{"formula": "UW3O11", "sg": "Pmma, orthorhombic", "xc": "r²SCAN+U", "mean Bader basin volume (U) [Å³]": 15.0, "mean Bader basin volume (W) [Å³]": 9.0, "mean Bader basin volume (O) [Å³]": 14.4}
{"formula": "PtSc6O12", "sg": "R-3, rhombohedral", "xc": "r2SCAN", "mean Bader basin volume (Pt) [Å³]": 11.3, "mean Bader basin volume (Sc) [Å³]": 8.5, "mean Bader basin volume (O) [Å³]": 12.8}